First-principles data

DFT-r2SCAN gives VTaC₂ (R-3m) a main component V_zz of the EFG tensor at Ta of 3.19 ×10²¹ V/m², a η of the EFG at Ta of 0.25, a Ta quadrupolar coupling magnitude of 244 MHz, a highest Ta NQR frequency of 52.0 MHz, a main component V_zz of the EFG tensor at V of -0.73 ×10²¹ V/m² and a η of the EFG at V of 0.71.

r2SCAN+rVV10 gives TlLiFr₂Cl₆ (Fm-3m) a main component V_zz of the EFG tensor at Fr of 0.00 ×10²¹ V/m², a main component V_zz of the EFG tensor at Li of 0.00 ×10²¹ V/m², a main component V_zz of the EFG tensor at Tl of 0.00 ×10²¹ V/m², a main component V_zz of the EFG tensor at Cl of 14.8 ×10²¹ V/m², a η of the EFG at Cl of 0.00 and a Cl quadrupolar coupling magnitude of 29.3 MHz.

r2SCAN+rVV10 predicts that C8H6ClNO2 (P212121) has a main component V_zz of the EFG tensor at N of -6.19 ×10²¹ V/m², a η of the EFG at N of 0.43, a N quadrupolar coupling magnitude of 3.06 MHz, a highest N NQR frequency of 2.62 MHz, a main component V_zz of the EFG tensor at Cl of 35.1 ×10²¹ V/m² and a η of the EFG at Cl of 0.12.

DFT-r2SCAN gives Mg2MoCo5B2 (P4/mbm) a main component V_zz of the EFG tensor at Mg of -0.21 ×10²¹ V/m², a η of the EFG at Mg of 0.85, a Mg quadrupolar coupling magnitude of 1.01 MHz, a highest Mg NQR frequency of 0.274 MHz, a main component V_zz of the EFG tensor at Mo of -6.02 ×10²¹ V/m² and a η of the EFG at Mo of 0.00.

DFT-r2SCAN gives InCu₂Yb₂ (P4/mbm) a main component V_zz of the EFG tensor at Cu of 5.00 ×10²¹ V/m², a η of the EFG at Cu of 0.00, a Cu quadrupolar coupling magnitude of 26.6 MHz, a highest Cu NQR frequency of 13.3 MHz, a main component V_zz of the EFG tensor at In of 8.32 ×10²¹ V/m² and a η of the EFG at In of 0.00.

r2SCAN+rVV10 predicts that AgGdBaSeS₂ (Cmcm) has a main component V_zz of the EFG tensor at Gd of 6.33 ×10²¹ V/m², a η of the EFG at Gd of 0.47, a Gd quadrupolar coupling magnitude of 194 MHz, a highest Gd NQR frequency of 101 MHz, a main component V_zz of the EFG tensor at Se of -8.92 ×10²¹ V/m² and a η of the EFG at Se of 0.07.

DFT-r2SCAN predicts that Zn₂AgLa (Cmcm) has a main component V_zz of the EFG tensor at La of 6.02 ×10²¹ V/m², a η of the EFG at La of 0.93, a La quadrupolar coupling magnitude of 30.0 MHz, a highest La NQR frequency of 5.82 MHz, a main component V_zz of the EFG tensor at Ag of 10.9 ×10²¹ V/m² and a η of the EFG at Ag of 0.37.

r2SCAN+rVV10 predicts that SnLa₄P₂ (I-42d) has a main component V_zz of the EFG tensor at La of 9.30 ×10²¹ V/m², a η of the EFG at La of 0.93, a La quadrupolar coupling magnitude of 46.3 MHz, a highest La NQR frequency of 9.01 MHz, a main component V_zz of the EFG tensor at Sn of 0.26 ×10²¹ V/m² and a η of the EFG at Sn of 0.00.

r2SCAN+rVV10 gives BiAgRb₂Cl₆ (I4/m) a main component V_zz of the EFG tensor at Bi of 0.32 ×10²¹ V/m², a η of the EFG at Bi of 0.01, a Bi quadrupolar coupling magnitude of 3.23 MHz and a highest Bi NQR frequency of 0.539 MHz.

DFT-r2SCAN gives Ru₃MgY₂ (P6₃/mmc) a main component V_zz of the EFG tensor at Y of -0.70 ×10²¹ V/m², a η of the EFG at Y of 0.00, a main component V_zz of the EFG tensor at Mg of -2.09 ×10²¹ V/m², a η of the EFG at Mg of 0.00, a Mg quadrupolar coupling magnitude of 10.0 MHz and a highest Mg NQR frequency of 3.01 MHz.

r2SCAN+U gives Mo₆LiCl₁₃ (P-1) a main component V_zz of the EFG tensor at Li of 0.018 ×10²¹ V/m², a η of the EFG at Li of 0.46, a Li quadrupolar coupling magnitude of 0.018 MHz and a highest Li NQR frequency of 0.009 MHz.

DFT-r2SCAN predicts that LiSr2(CN2)I3 (Fd-3m) has a main component V_zz of the EFG tensor at Li of 0.00 ×10²¹ V/m², a main component V_zz of the EFG tensor at Sr of -2.89 ×10²¹ V/m², a η of the EFG at Sr of 0.00, a Sr quadrupolar coupling magnitude of 21.3 MHz, a highest Sr NQR frequency of 3.56 MHz and a main component V_zz of the EFG tensor at C of -4.16 ×10²¹ V/m².

DFT-r2SCAN predicts that Cu₃Zr₂Mg (P-3m1) has a main component V_zz of the EFG tensor at Mg of 0.22 ×10²¹ V/m², a η of the EFG at Mg of 0.00, a Mg quadrupolar coupling magnitude of 1.07 MHz and a highest Mg NQR frequency of 0.320 MHz.

DFT-r2SCAN gives SnMoSb (Fddd) a main component V_zz of the EFG tensor at Mo of 5.35 ×10²¹ V/m², a η of the EFG at Mo of 0.88, a Mo quadrupolar coupling magnitude of 2.85 MHz, a highest Mo NQR frequency of 0.768 MHz, a main component V_zz of the EFG tensor at Sn of 11.5 ×10²¹ V/m² and a η of the EFG at Sn of 0.97.

r2SCAN+rVV10 predicts that SiC6N4H8F6 (Cmmm) has a main component V_zz of the EFG tensor at Si of 2.68 ×10²¹ V/m², a η of the EFG at Si of 0.29, a main component V_zz of the EFG tensor at N of 7.13 ×10²¹ V/m², a η of the EFG at N of 0.69, a N quadrupolar coupling magnitude of 3.52 MHz and a highest N NQR frequency of 3.25 MHz.

DFT-r2SCAN predicts that Al₈CuSc₂ (P4/mmm) has a main component V_zz of the EFG tensor at Sc of -0.33 ×10²¹ V/m², a η of the EFG at Sc of 0.00, a Sc quadrupolar coupling magnitude of 1.74 MHz, a highest Sc NQR frequency of 0.373 MHz, a main component V_zz of the EFG tensor at Cu of 0.82 ×10²¹ V/m² and a η of the EFG at Cu of 0.00.